C₆H₁₁N₃ (C2/c), V_H center, 8f site at (0.25, 0.42, 0.23)
functional: r2SCAN+rVV10 with HSE06 band edges
transition level above valence band (+1/0): 2.08 eV
transition level below conduction band (+1/0): 3.29 eV
transition level above valence band (0/-1): 4.23 eV
transition level below conduction band (0/-1): 1.14 eV

CrMnSnO₆ (P312)
functional: PBEsol
net moment: 0.56 μB per atom

tsumoite (BiTe)
functional: r²SCAN
net moment: 0.00 μB per atom

ZnPt₈ (I4/mmm)
functional: r²SCAN
unscreened plasma energy of free electrons: 6.49 eV
least unscreened plasma energy over polarisations: 6.35 eV
plasmonic quality −ε1/ε2 at 633 nm: 0.82
sunlight absorbed by an opaque piece: 24 %
daylight through a 10 nm film: 20 %
width of hyperbolic range: 0.00 eV

Zn₇Ba₂F₁₈ (P-1), holes in the valence band
functional: r2SCAN with spin–orbit coupling
remark: The holes are so heavy that they may hop rather than move in bands, which the calculation assumes
Seebeck coefficient at 300 K (doping 1e+18 per cm³): 763 μV/K
Seebeck coefficient at 300 K (doping 1e+19 per cm³): 565 μV/K
Seebeck coefficient at 300 K (doping 1e+20 per cm³): 367 μV/K
Seebeck coefficient at 300 K (doping 1e+21 per cm³): 170 μV/K

InIrRhHf (F-43m), 193Ir Mössbauer spectrum
functional: r²SCAN
isomer shift against Ir metal (Ir): 0.22 mm/s
quadrupole splitting (Ir): 0.00 mm/s

TaAs (I41md), +1% uniaxial strain along [100]
functional: PBEsol
volume: 17.1 Å³ per atom

Bi₂Se₃O₁₀(110) [C2/c]/Se(10-10) [P3₁21] heterostructure
functional: r2SCAN+rVV10 with HSE06 band edges
valence offset (film less substrate): -2.09 eV

WMo2Al8 (C2/m)
functional: r²SCAN
sunlight absorbed by an opaque piece: 51 %
daylight through a 10 nm film: 18 %
width of hyperbolic range: 0.00 eV
mean interband ε2 from 800 to 2500 nm: 8.9

SeO2 (P42/mbc), (110) surface, ending in half a plane of O over Se, from the bulk band edges
functional: HSE06
surface ionization energy: 8.38 eV

TiRhAs (F-43m)
functional: r²SCAN
electron Frohlich coupling: 0.283
electron polaron binding: 11 meV
electron polaron mass: 0.66 m_e
hole Frohlich coupling: 0.328
hole polaron binding: 12 meV
hole polaron mass: 0.87 m_e

PtCo₂ (Pnma)
functional: HSE03
remark: doubtful: the cells may be in different spin or electronic states, so their differences needn't come from the stated change
spin polarisation near the Fermi level: -26.99 %
largest spin moment on one atom: 2.224 μB

NiTi₃C (Cmcm)
functional: r²SCAN
bulk modulus: 175 GPa

GaCa₃Ge₂ (Pnma)
functional: r²SCAN
states at the Fermi level per eV per atom of its element (Ca 3d): 0.44
states at the Fermi level per eV per atom of its element (Ga 4s): 0.032
states at the Fermi level per eV per atom of its element (Ga 4p): 0.46
states at the Fermi level per eV per atom of its element (Ge 4s): 0.012
states at the Fermi level per eV per atom of its element (Ge 4p): 0.47

Zn₂SiO₄ phase III, V_Zn center
functional: r2SCAN with HSE06 band edges
emission width at 300 K (electron capture at charge -1): 0.74 eV

AlMn₂AgTe₄ (C2)
functional: HSE06
calculated least direct gap: 1.82 eV
calculated band gap with spin-orbit coupling: 1.60 eV